At the r2SCAN meta-GGA level, K3ReClF6 (space group P4/mbm) shows a unit cell volume of 401.5 Å³ and a number of formula units Z of 2.

At the r2SCAN meta-GGA level, SrO2·8H2O (space group P2/c) shows a unit cell volume of 439.0 Å³ and a number of formula units Z of 2.

At the r2SCAN+rVV10 level, C10H17AuCuN6O (space group P-1) shows a unit cell volume of 732.2 Å³, a number of formula units Z of 2 and a volume per atom of 10.17 Å³.

At the r2SCAN+D3(BJ) level, Hf4Pt4BiSb3 (space group Fmm2) shows a unit cell volume of 1103 Å³ and a number of formula units Z of 4.

At the r2SCAN meta-GGA level, CdAlON (space group Pca2_1) shows a unit cell volume (Z = 4) of 203.5 Å³.

At the r2SCAN+rVV10 level, Rb2GeCl6 (space group Fm-3m) shows a unit cell volume of 947.5 Å³ and a number of atoms in the cell of 36.

According to r2SCAN+rVV10, Cu3GeS4 (space group Pmn2_1) has a unit cell volume of 283.8 Å³, a number of formula units Z of 2 and a volume per atom of 17.74 Å³.

At the MEAM (force field) level, hexagonal close-packed Pd shows a unit cell volume of 29.46 Å³, a number of atoms in the cell of 2 and a volume per atom of 14.73 Å³.

At the r2SCAN+rVV10 level, NiPtTe2 (space group R3m) shows a unit cell volume (hexagonal axes) of 269.3 Å³ and a number of atoms in the cell of 12.

According to r2SCAN meta-GGA, Hf4RuCu (space group F-43m) has a unit cell volume of 1821 Å³ and a number of formula units Z of 16.

According to PET-OMat-S (machine-learned potential), Sc3MgIn2 (space group P4/mmm) has a unit cell volume of 136.1 Å³ and a number of formula units Z of 1.

According to HSE06 hybrid DFT, CsBi3Se5 (space group Pnma) has a unit cell volume of 1202 Å³ and a number of atoms in the cell of 36.